First-principles data

We ran perturbation theory for the dielectric response (r²SCAN) on β-gallium(II) sulfide and found that its electronic dielectric constant used for the polaron calculation is 5.86.